DFT results

rhombohedral CH₃NH₃F in R3m by r²SCAN+rVV10 => nearest neighbours (H–N) 1.05 Å, nearest neighbours (C–H) 1.09 Å, nearest neighbours (H–F) 1.60 Å
triclinic C₁₀H₁₂Cl₂AgN₄O₂ in P1̄, P = 1.5 GPa by r²SCAN+D3(BJ) => longest distance from N to its first shell of neighbours 1.337 Å, change in volume -7.700 %
tetragonal intermetallic CoRhPt in I4mm by r²SCAN => interband ε2 (0.5 eV) 104, interband ε2 (0.75 eV) 75, interband ε2 (1 eV) 60, interband ε2 (1.25 eV) 50, interband ε2 (1.5 eV) 46, interband ε2 (2 eV) 24
orthorhombic lead zinc neptunium oxide Pb₂ZnNpO₈ in Cmmm by r²SCAN => energy above hull 61 meV/atom, cohesive energy 4.56 eV/atom, density 8.64 g/cm³, formation energy with spin-orbit coupling -1.691 eV/atom
AuAg4 in I4/m, (110) surface, 4.5 Å film by HSE (remark: doubtful: it includes the strain energy of another functional's geometry) => surface energy 0.90 J/m2
tetragonal intermetallic Nb₅Mo₃ (110) in P4/mmm, d_slab = 11.3 Å by r²SCAN+D3(BJ)-ATM => work function 4.52 eV
trigonal barium osmium ruthenium oxide BaOsRuO₆ in P312 by PBEsol+SOC => computed band gap 0.00 eV
SrNbVO6 in P3 by r²SCAN shifted to the HSE06 gap => onset of direct absorption at 1 per μm 4.41 eV, computed onset above band gap 0.02 eV, onset of direct absorption at 10 per μm 4.50 eV, direct absorption at 589 nm 0.00 per μm, efficiency of an ideal solar cell 0.5 μm thick by direct absorption 0.0 %
rhombohedral intermetallic CoIrPt₂ in R3m by r²SCAN + SOC => magnetic anisotropy constant 6.45 MJ/m³, magnetic anisotropy energy 2.3 meV per magnetic atom
cubic NiSi (nickel monosilicide) in P2₁3, with the lattice vectors of NiGe by HSE (remark: doubtful: the average over energy may be far from the value at the Fermi level itself, and can even change the other way) => density of states within about 0.2 eV of the Fermi level 0.254 states/eV per atom
rhombohedral CeY₃(BO₃)₄ in R32 by r²SCAN+U => electron density of states mass 23 m_e, effective density of conduction states at 300 K 2.8e+21 per cm³, distance to the next conduction band of its spin 0.03 eV, distance to the conduction bottom of the other spin 0.88 eV, hole density of states mass 27 m_e, effective density of valence states at 300 K 3.5e+21 per cm³
NiPdPtAu in P4mm by r²SCAN => colour CIELAB (L*) 85, colour CIELAB (a*) 1, colour CIELAB (b*) 5, colour CIELAB (C*) 6
monoclinic intermetallic Ba₃Zn₂Bi₄ in C2/m by r²SCAN+rVV10 => elastic constant (C11) 56.5 GPa, elastic constant (C12) 22.7 GPa, elastic constant (C13) 14.2 GPa, elastic constant (C22) 54.0 GPa, elastic constant (C23) 31.7 GPa, elastic constant (C33) 55.6 GPa
triclinic C₁₄H₁₃ClO₄ in P1̄ by r²SCAN+rVV10 => mean Bader charge (C) 0.29 e, mean Bader charge (H) 0.07 e, mean Bader charge (O) -1.18 e, mean Bader charge (Cl) -0.25 e
a-O₀.₆Al₀.₄, interstitial potassium (Kᵢ), site average, Fermi energy at the valence-band edge, relative to body-centred cubic potassium by r²SCAN (remark: the same calculation in HSE06 failed its lab check; a learned potential made the glass) => formation energy (charge +1) -1.46 eV, formation energy (charge 0) 2.90 eV
SnCl2 in C2/m by rVV10 => lowest optical phonon at the zone centre (negative if imaginary) 19.80 cm⁻¹
tetragonal yttrium cobalt germanide YCo₄Ge₆ in I4̄2m by r²SCAN => resistivity times mean free path along worst axis 52.9 ×10⁻¹⁶ Ω m²
monoclinic Sn₃O₄ (tritin tetraoxide) in P2₁/c, (310) face by r²SCAN => surface energy 0.61 J/m2
orthorhombic rubidium telluride Rb₂Te₂ in Pbam by r²SCAN+rVV10 => volume 38.6 Å³/atom
monoclinic Lu₆Si₄O₁₇ in P2/c by r²SCAN shifted to the HSE06 gap => refractive index at long wavelengths 1.78, electronic permittivity 3.15, refractive index at 589 nm 1.79, birefringence at long wavelengths 0.019, birefringence at 589 nm 0.020, Abbe number 63
monoclinic In₃P₂Sb in Cm by PET-OMAD-S (machine-learned potential) => shear modulus (Hill average) 24.41 GPa, Young's modulus (Hill average) 63.61 GPa, Poisson's ratio (Hill average) 0.303, Vickers hardness (empirical estimate) 3.685 GPa, longitudinal speed of sound in a polycrystal 4.083 km/s, transverse speed of sound in a polycrystal 2.170 km/s
Mg2PoTe in I-42d by HSE06+D3 => volume 33.5 Å³/atom
hexagonal titanium mercury nitride Ti₂HgN in P6₃/mmc by GGA-PBEsol => density 9.31 g/cm³, energy above competing phases -56 meV/atom, states at Fermi level 0.50 per eV per atom
rhombohedral lithium silver bismuth iodide Li₂AgBiI₆ in R3 by r²SCAN => lowest optical phonon at the zone centre (negative if imaginary) 18.01 cm⁻¹, mean electronic relative permittivity 4.974, long-wavelength refractive index (mean over directions) 2.230, birefringence (extraordinary less ordinary index) -0.154